{"compound": "Sn₃SeTe₂", "space_group": "I4/mmm", "system": "+1.5% strain applied along the [001] axis", "method": "WC", "elastic strain energy [meV/atom]": 2.854, "σ_uniaxial (tensile > 0) [GPa]": 1.948}
{"compound": "Li2O", "space_group": "Fm-3m", "system": "-4.5% biaxial strain in the (110) plane, other dimensions held", "method": "rigid-ion Morse (force field)", "elastic strain energy [meV/atom]": 35.14, "average of the two in-plane principal stresses (tension taken as positive) [GPa]": -17.04}
{"compound": "YZnSn", "space_group": "P63/mmc", "system": "-0.5% biaxial strain in the (0001) plane", "method": "DFT-PBEsol", "remark": "doubtful", "elastic strain energy [meV/atom]": 0.361}
{"compound": "Be₆S₅O", "space_group": "P31m", "system": "(0001)-plane biaxial strain: +1.6%", "method": "DFT-PBEsol", "elastic strain energy [meV/atom]": 4.988, "average of the two in-plane principal stresses (tension taken as positive) [GPa]": 3.905}
{"compound": "B19 TiPt", "space_group": "Pmma", "system": "+2% biaxial strain in the (100) plane", "method": "MEAM (force field)", "elastic strain energy [meV/atom]": 12.64, "average of the two in-plane principal stresses (tension taken as positive) [GPa]": 6.130}
{"compound": "TaIrGe", "space_group": "F-43m", "system": "(110)-plane biaxial strain: +1.6%", "method": "SevenNet-l3i5 (machine-learned potential)", "elastic strain energy [meV/atom]": 6.386, "average of the two in-plane principal stresses (tension taken as positive) [GPa]": 3.486}
{"compound": "BaCuTe₂", "space_group": "P4/nmm", "system": "+1% biaxial strain parallel to (001), zero out-of-plane strain", "method": "PET-MAD-S 1.6 (machine-learned potential)", "elastic strain energy [meV/atom]": 1.804, "average of the two in-plane principal stresses (tension taken as positive) [GPa]": 0.918}
{"compound": "RbScGaF₇", "space_group": "Amm2", "system": "+1.2% strain applied along the [001] axis", "method": "MACE-MPA-0 (machine-learned potential)", "elastic strain energy [meV/atom]": 0.490, "σ_uniaxial (tensile > 0) [GPa]": 0.913}
{"compound": "CuF3", "space_group": "C2/m", "system": "-0.8% biaxial strain in the (001) plane", "method": "PET-OMat-S+D3(BJ) (machine-learned potential)", "elastic strain energy [meV/atom]": 0.653, "average of the two in-plane principal stresses (tension taken as positive) [GPa]": -1.038}
{"compound": "CaSn₂", "space_group": "P-3m1", "system": "uniaxial ε_[11-20] = +4.5%, ε⊥ = 0", "method": "optPBE-vdW", "remark": "doubtful", "elastic strain energy [meV/atom]": 11.22}
{"compound": "MnCoNi₂", "space_group": "Pmmm", "system": "(001)-plane biaxial strain: +1.5%", "method": "MACE-MPA-0 (machine-learned potential)", "elastic strain energy [meV/atom]": 6.133, "average of the two in-plane principal stresses (tension taken as positive) [GPa]": 5.645}
{"compound": "PdNi7Si8", "space_group": "Cm", "system": "+1% biaxial strain in the (010) plane", "method": "GFN1-xTB (tight binding)", "remark": "doubtful: it relaxed to a cell whose proportions differ from the given one's by over 8%", "elastic strain energy [meV/atom]": 0.902, "average of the two in-plane principal stresses (tension taken as positive) [GPa]": 1.094}
{"compound": "Sr₂Sb₂O₂S₃", "space_group": "C2/m", "system": "(001)-plane biaxial strain: -1.2%", "method": "r²SCAN+rVV10", "elastic strain energy [meV/atom]": 2.426, "average of the two in-plane principal stresses (tension taken as positive) [GPa]": -1.521}
{"compound": "Ba₂CaZn₃O₃S₃", "space_group": "R3", "system": "(0001)-plane biaxial strain: -3%", "method": "MS1", "elastic strain energy [meV/atom]": 13.25, "average of the two in-plane principal stresses (tension taken as positive) [GPa]": -4.221}
{"compound": "AuPS₂", "space_group": "Cm", "system": "uniaxial ε_[001] = +2.4%, ε⊥ = 0", "method": "r²SCAN+D4", "elastic strain energy [meV/atom]": 2.586, "σ_uniaxial (tensile > 0) [GPa]": 1.668}
{"compound": "MAX-phase Zr₂InN", "system": "applied [0001]–[1-100] shear of +6.75%", "method": "PET-OMat-S (machine-learned potential)", "elastic strain energy [meV/atom]": 17.68, "shearing stress [GPa]": 4.618}
{"compound": "NaSrSb", "space_group": "P63/mmc", "system": "+1% uniaxial strain along [1-100], other dimensions held", "method": "DFT-r2SCAN", "elastic strain energy [meV/atom]": 0.415, "σ_uniaxial (tensile > 0) [GPa]": 0.469}
{"compound": "ordered Cd₀.₅Zn₀.₅S₀.₅Se₀.₅", "space_group": "P3m1", "system": "(0001)-plane biaxial strain: -1.6%", "method": "DFT (LDA)", "elastic strain energy [meV/atom]": 4.699, "average of the two in-plane principal stresses (tension taken as positive) [GPa]": -1.990}
{"compound": "stannite Cu2CdGeSe4", "space_group": "I-42m", "system": "-4.5% biaxial strain in the (100) plane, other dimensions held", "method": "PBEsol+D3(BJ)", "elastic strain energy [meV/atom]": 46.09, "average of the two in-plane principal stresses (tension taken as positive) [GPa]": -7.567}
{"compound": "ordered Zn₄Al₀.₅Ga₀.₅", "space_group": "C2/m", "system": "-1.5% biaxial strain parallel to (001), zero out-of-plane strain", "method": "r²SCAN+D4", "remark": "doubtful", "elastic strain energy [meV/atom]": 4.334}
{"compound": "FrKI₂", "space_group": "R-3m", "system": "(0001)-plane biaxial strain: +3%", "method": "DFT-PBEsol", "elastic strain energy [meV/atom]": 3.128, "average of the two in-plane principal stresses (tension taken as positive) [GPa]": 0.323}
{"compound": "antipolar orthorhombic ZrO₂", "system": "(001)-plane biaxial strain: -1.6%", "method": "rigid-ion Morse (force field)", "elastic strain energy [meV/atom]": 9.279, "average of the two in-plane principal stresses (tension taken as positive) [GPa]": -8.220}
{"compound": "CsKPdGe₂", "space_group": "P-6m2", "system": "(10-10)-plane biaxial strain: +1%", "method": "SOGGA", "elastic strain energy [meV/atom]": 2.007, "average of the two in-plane principal stresses (tension taken as positive) [GPa]": 0.820}
{"compound": "La4Y3AlO12", "space_group": "P-1", "system": "+2.4% biaxial strain in the (100) plane", "method": "PET-OMAD-S (machine-learned potential)", "elastic strain energy [meV/atom]": 8.708, "average of the two in-plane principal stresses (tension taken as positive) [GPa]": 3.827}